Simulation summary

Formula	Space group	Case	Functional	Result
NbVC	P4/nmm	-	PBEsol	formation enthalpy -0.52 eV per atom
YRb$_{3}$Sb$_{2}$Se$_{6}$	C2/m	121Sb Mössbauer effect	r2SCAN+rVV10	isomer shift (IS) at the Sb site relative to InSb -8.35 mm/s; Sb quadrupole interaction eQV_zz 0.51 mm/s; EFG V$_{zz}$ (Sb) -1.16 ×10²¹ V/m²; electric field gradient asymmetry η at the antimony nucleus 0.01